Cu3NCl2I (space group Pm)
functional: DFT (r2SCAN)
mean distance between the Cu site and its first-shell neighbors: 1.858 Å